First-principles data

When K₂Fe₃CuAs₄ [Ibam] is calculated with r2SCAN+rVV10, the largest atomic moment is 2.93 μB, the magnetisation is 0.17 T, the size of the spin polarisation at Fermi level is 97 % and the lead of parallel spins over the best other order is -289 meV per magnetic atom. We ran r²SCAN on LiHF2 [R-3m] and found that its bulk modulus is 56 GPa. We ran r²SCAN on Sb₂AsF₉ [Ama2] and found that its density is 4.08 g/cm³, its energy above competing phases is 8 meV/atom and its cohesive energy is 3.73 eV/atom. When Rh₃InSnSb [P6̄m2] is calculated with r²SCAN, the density is 9.45 g/cm³, the cohesive energy is 4.58 eV/atom and the states at Fermi level is 0.29 per eV per atom. When Ruddlesden-Popper Sr2SnO4 [I4/mmm] is calculated with HSE, the formation energy is -2.43 eV per atom. When LaAc₃Fe₄O₁₂ [P4/nbm] is calculated with r2SCAN+U, the computed band gap is 2.81 eV. We ran r2SCANh on KAgC₂O₅ [P2₁] and found that its computed least direct gap is 4.64 eV, its density is 3.54 g/cm³ and its energy above competing phases is 40 meV/atom. When antifluorite Li₂Se (pressure: 1.5 GPa) is calculated with r2SCAN+D4, the hole mass (harmonic mean over directions) is 0.601 m_e. When Ag₆V₂F₉ [C2/c] is calculated with r2SCAN+U (remark: the magnetic order is undecided), the magnetic moment is 0.23 μB per atom. We ran r²SCAN on Cs₂NaLaSb₂ [P4̄m2] and found that its density is 4.26 g/cm³, its energy above competing phases is -12 meV/atom and its cohesive energy is 2.81 eV/atom. We ran r2SCAN+U on AlMoO(PO₄)₂ [I4cm] and found that its magnetic moment is 0.00 μB per atom. We ran r2SCAN+rVV10 on Li₁₀Tl₂S₇ [P3m1] and found that its formation energy is -1.24 eV per atom. When TaTiAl₆ [Cmmm] is calculated with r²SCAN (remark: doubtful: it includes the strain energy of another functional's geometry), the energy of mixing from TiAl3 and TaAl3 in the I4/mmm structure is -4.677 meV/atom. When InGaTeSe [P2/m] is calculated with WC, the density of states within about 0.4 eV of the Fermi level is 0.377 states/eV per atom. When SrInGaP₂ [P6₃mc] is calculated with r²SCAN, the magnetic moment is 0.00 μB per atom. We ran WC on ceria (CeO₂) [Fm3̄m] ((001) biaxial strain, ε = +1.5%) (remark: doubtful) and found that its electron effective mass is 3.40 electron masses. When Eu₃Hg₂ [P4/mbm] is calculated with r²SCAN, the magnetic moment is 4.60 μB per atom. We ran GGA-PBEsol on RhPt [P4/mmm] and found that its bulk modulus is 294 GPa. When zinc-blende CuCl [F-43m] is calculated with r2SCAN+rVV10, the density is 4.36 g/cm³ and the cohesive energy is 3.30 eV/atom. In experiments on it, the density is 4.14 g/cm³ (γ, zincblende) and the cohesive energy is 142.7 kcal/mol. When Pd2ZnAl [P4/mmm] is calculated with r²SCAN, the plasma energy in r2SCAN is 7.81 eV, the resistivity at 300 K of a square wire 8 nm wide in r2SCAN is 19.2 μΩ cm, the phonon-limited resistivity at 77 K by Ziman's formula in r2SCAN is 1.82 μΩ cm, the rise of the phonon-limited resistivity with temperature at 300 K in r2SCAN is 0.35 % per K, the Drude lifetime of the electrons at 300 K in r2SCAN is 8.7 fs and the ratio of the highest to the lowest resistivity by direction is 1.05. When TaRe₂Al [Fm3̄m] is calculated with phonons alone in PBEsol, at 300 K, the mean free path of electrons at 300 K is 6.5 nm. We ran r²SCAN on arsenopyrite (FeAsS) and found that its shear modulus is 130.2 GPa and its Young's modulus is 304 GPa. We ran r²SCAN on Ni₃Zr₄S₈ [P3m1] and found that its volume is 18.1 Å³ per atom. We ran PET-MAD-S 1.6 (machine-learned potential) on AgAl₆ [R3̄] and found that its lowest optical phonon at the zone centre (negative if imaginary) is 126.2 cm⁻¹.